{"formula": "AuZnGa", "sg": "F-43m, no. 216", "xc": "r2SCAN", "net moment [μB/formula unit]": 0.00}
{"formula": "Ca7Mg5Te4O24", "sg": "P1, no. 1", "xc": "r2SCAN", "net moment [μB/formula unit]": 0.00}
{"formula": "Sc2SnO", "sg": "Pnma", "xc": "r2SCAN", "net moment [μB/formula unit]": 0.54}
{"formula": "NbV2O7", "sg": "Pa-3, no. 205", "xc": "r2SCAN", "remark": "the magnetic order is undecided", "net moment [μB/formula unit]": 0.85}
{"formula": "CaLu2", "sg": "Fd-3m, no. 227", "xc": "r2SCAN", "net moment [μB/formula unit]": 0.71}
{"formula": "G-phase Sc6Ni16Ge7", "xc": "r2SCAN", "remark": "the magnetic order is undecided", "net moment [μB/formula unit]": 0.91}
{"formula": "LaGa(BO3)2", "sg": "R-3", "xc": "r2SCAN", "net moment [μB/formula unit]": 0.00}
{"formula": "Dy3Co2In2", "sg": "Cmmm", "xc": "r2SCAN", "remark": "4f moments left out", "net moment [μB/formula unit]": 0.00}